DFT results

BaB₄O₇ (barium tetraborate) [Pmn2₁] was studied in r2SCAN (remark: signs depend on the cell's orientation), where its Pockels tensor component r13 (electronic part) equals -0.39 pm/V, its Pockels tensor component r51 (electronic part) equals -0.39 pm/V, its Pockels tensor component r33 (electronic part) equals 0.75 pm/V, its Pockels tensor component r23 (electronic part) equals -0.25 pm/V and its Pockels tensor component r42 (electronic part) equals -0.25 pm/V.